First-principles data

When ordered Sr$_{0.5}$Ca$_{0.5}$O (space group P4/mmm) is calculated with RPA@r2SCAN, the ΔE$_{mix}$ vs. Fm$\bar{3}$m SrO and Fm$\bar{3}$m CaO is 48.38 meV per atom.